Computed values

## Tl3Pb2NbS6 (space group C2/m, #12)
r²SCAN + SOC results
SOC-induced valence-band spin splitting: 0.00 meV
valence-band spin-splitting coefficient α: 0.00 eV Å
magnitude of the conduction-band spin splitting: 0.00 meV
CB spin-splitting coefficient α: 0.00 eV Å

## Sr2InSnN (space group P2_1/m, #11)
r²SCAN+rVV10 results
interband transition threshold: 1.03 eV
solar energy absorption of an opaque layer: 59 %
luminous transmittance T_lum for a 10 nm thin film: 30 %
energy width ΔE of the hyperbolic window: 0.00 eV
average interband dielectric loss factor ε″ over the 800–2500 nm band: 4.9